Calculated properties

PBEsol predicts that TiTaSi2 (titanium tantalum silicide) (Pmm2) has a unit cell volume of 59.47 Å³ and a number of atoms in the cell of 4. PET-MAD-S 1.6+D3(BJ) (machine-learned potential) gives vanadium pentasulfide (P2_1/m) a unit cell volume of 278.8 Å³ and a number of atoms in the cell of 14. SCAN predicts that HgInSnO4 (mercury indium tin oxide) (Pmc2_1) has a unit cell volume (14 atoms) of 193.4 Å³. PBE predicts that Co2FeSi (cobalt iron silicide) (Fm-3m) has a volume of the conventional unit cell of 177.5 Å³ and a number of formula units Z of 4.